First-principles data

| Crystal | Space group | Case | Functional | Remark | Result |
|---|---|---|---|---|---|
| Cl1 F3 K1 Sb1 | Pbca | - | DFT-r2SCAN | - | frequency ω of the strongest infrared-active mode 482 cm⁻¹; integrated molar absorption coefficient of the strongest IR band 232 km/mol; total IR intensity 1414 km/mol; wavenumber of the highest-lying longitudinal polar phonon 575 cm⁻¹ |
| S11 Ta2 Tl4 | P-1 | - | r2SCAN0 | - | formation energy from the elements -0.72 eV/atom |
| Ti6VRh5 | Cmmm | (010) surface, 19.3 Å film | r2SCAN+SOC | doubtful: it includes the strain energy of another functional's geometry | γ_surf 1.96 J/m² |
| Ca2B6O11 | P21/c | (010) surface, ending in O over Ca, O and BO, from the bulk band edges | DFT-r2SCAN | - | CBM depth below vacuum 0.51 eV |
| As3 Ba2 Mg2 | C2/m | free holes | HSE06 with spin–orbit coupling | - | S at carrier concentration 1e+18 cm⁻³ and T = 300 K 509 uV/K; S at carrier concentration 1e+19 cm⁻³ and T = 300 K 313 uV/K; S at carrier concentration 1e+20 cm⁻³ and T = 300 K 130 uV/K; S at carrier concentration 1e+21 cm⁻³ and T = 300 K 0 uV/K |
| Ag5 Eu1 | P6/mmm | - | DFT-PBEsol | - | current-weighted average electron MFP ⟨ℓ⟩ at room temperature 14 nm; transport spin polarization P (majority minus minority) -23 % |
| Hg1 Na1 P1 S4(100) slab | I-4 | 15.9 Å thin film | HISS | doubtful: the cells may differ in a second way, such as a distortion that only some of them made, so their differences needn't come from the stated change | CBM depth below vacuum 2.80 eV |
| Rh6 Y5 Zn1 | Immm | - | DFT-r2SCAN | - | reflection dip wavelength λ_dip 440 nm; R at the reflectance dip 35 % |
| F6 K1 Rh1 | R-3 | - | DFT (LDA) | - | electronic DOS in a window of about ±0.2 eV centered on the Fermi energy 0.811 states/eV per atom; degree of spin polarisation around EF -99.78 %; largest on-site spin moment 1.173 Bohr magnetons |
| Ge1 Li1 Pt1 | Pnma | - | r2SCAN, for the best-conducting or the mean polarisation | above a zero of ε1 at 4.59 eV that is too damped to count | ħω_p of the lowest plasmon (most conductive polarisation or polarisation average) 16.65 eV |
| ordered BaAu₃Ga₀.₅Al₀.₅ | C2/m | - | DFT-r2SCAN | - | average atomic basin volume of barium from Bader analysis 27.6 Å³; average atomic basin volume of gold from Bader analysis 28.4 Å³; average atomic basin volume of gallium from Bader analysis 14.2 Å³; average atomic basin volume of aluminum from Bader analysis 6.6 Å³ |
| Mn1 Nb1 Ru1 Ti1 | P4mm | - | DFT-r2SCAN | - | imaginary part of the dielectric constant due to interband transitions at 0.5 eV 52; imaginary part of the dielectric constant due to interband transitions at 0.75 eV 19; imaginary part of the dielectric constant due to interband transitions at 1 eV 18; imaginary part of the dielectric constant due to interband transitions at 1.25 eV 25; imaginary part of the dielectric constant due to interband transitions at 1.5 eV 29; imaginary part of the dielectric constant due to interband transitions at 2 eV 36 |